At the r²SCAN+rVV10 level, Te2S [Pmc21] shows a unit cell volume of 179.7 Å³, a number of formula units Z of 2 and a volume per atom of 29.95 Å³.